Compound & Space group & Theory & Temperature coefficient of resistivity at 300 K [% per K] & 77 K resistivity [micro-ohm cm] & Resistivity of a 8 nm nanowire along the most favorable of the three axes at 300 K [micro-ohm cm] & Electronic mean free path λ at T = 300 K weighted by contribution to the current [nm] & Drude relaxation time at 300 K [fs] & Wiedemann–Franz estimate of κ_e at T = 300 K [W m⁻¹ K⁻¹] \\
\hline
Hf2Zn & I4/mmm, No. 139 & r2SCAN & 0.35 & 5.9 & 38 & 4.5 & 8.4 & 23 \\
Nb2BN & Cmcm, No. 63 & r2SCAN & 0.40 & 2.9 & 30 & 8.0 & 9.1 & 31 \\
L12 NbRu3 & Pm-3m & r2SCAN & 0.36 & 2.0 & 20 & 4.9 & 5.7 & 56 \\
NdTl3 & Pm-3m, No. 221 & r2SCAN & 0.34 & 4.3 & 36 & 7.6 & 7.2 & 39 \\
LaIrGe & I41md, No. 109 & r2SCAN & 0.34 & 18 & 110 & 4.6 & 11 & 8.6 \\
V2C & P-3m1 & r2SCAN & 0.44 & 1.9 & 48 & 11 & 27 & 30 \\
Pd2PtAg & Cmmm, No. 65 & r2SCAN & 0.35 & 1.6 & 11 & 9.3 & 14 & 85 \\
IrB (iridium monoboride) & Cmcm, No. 63 & r2SCAN & 0.40 & 1.8 & 23 & 33 & 34 & 68 \\
Lu4Ir7Ge6 & Im-3m, No. 229 & PBEsol + spin-orbit coupling & 0.36 & 8.1 & 72 & 5.8 & 15 & 15 \\
NdCuAl3 & I4mm, No. 107 & r2SCAN & 0.38 & 1.7 & 38 & 18 & 20 & 62 \\
LaMgPd2P2 & P-3m1 & r2SCAN & 0.35 & 9.9 & 50 & 4.2 & 6.7 & 15 \\
Ta2Si (ditantalum silicide) & I4/mcm, No. 140 & PBEsol + spin-orbit coupling & 0.36 & 6.8 & 48 & 7.2 & 16 & 18 \\
Ta3W & Immm, No. 71 & r2SCAN & 0.36 & 2.0 & 15 & 6.5 & 8.7 & 61 \\
NiAs-type RhBi & P63/mmc & PBEsol + spin-orbit coupling & 0.34 & 6.8 & 39 & 3.5 & 4.8 & 23 \\